Calculated properties

Compound  Space group  Method  Width of the photon-energy range with indefinite permittivity [eV]  Metric chroma (C*)  Lightness L*  CIELAB red–green component  b*  Minimum plasma energy over polarizations [eV]
NdScTe6  Pm  r²SCAN+rVV10  0.27  4  65  3  3  0.60
tetragonal Fe5Co4  I4/mmm  r2SCAN meta-GGA  0.00  1  76  1  1  6.40